Calculated properties

Task: estimate the r2SCAN with HSE06 band edges result for a Ba_Cs center in cesium hexafluoroantimonate (space group R-3) (in the growth regime where the defect forms most readily).
Answer: formation energy at the VBM for charge state +1 -4.95 eV and formation energy at the VBM for charge state -1 8.04 eV

Task: estimate the r²SCAN result for lanthanum yttrium aluminum carbide (LaY2AlC) (space group P4/mmm).
Answer: bulk modulus B_0 71 GPa